DFT results

According to r2SCAN+rVV10, ordered BeTe0.5Se0.5 (P-4m2) has a volume of the conventional unit cell (20 atoms) of 393.0 Å³. At the HSE level, B2 TiOs (Pm-3m) shows a unit cell volume (Z = 1) of 29.00 Å³ and a volume per atom of 14.50 Å³. According to GGA-PBEsol, Hg2Ge2P3As (C2) has a cell volume of 364.9 Å³, a number of formula units Z of 2 and a volume per atom of 22.81 Å³. At the HSE level, CuZnIn2 (P63/mmc) shows a unit-cell volume (Z = 2) of 162.9 Å³. At the GGA-PBEsol level, CsAuI2Cl (I4/mmm) shows a volume of the conventional unit cell of 734.9 Å³ and a number of formula units Z of 4. At the GGA-PBEsol level, B2 RuZr (Pm-3m) shows a unit cell volume of 33.77 Å³ and a number of atoms in the cell of 2. According to r²SCAN, Hf4NbIr3 (I4/mmm) has a unit cell volume of 282.4 Å³ and a number of atoms in the cell of 16. At the r²SCAN level, B6P2AsSb3 (P3m1) shows a cell volume (Z = 1) of 182.1 Å³.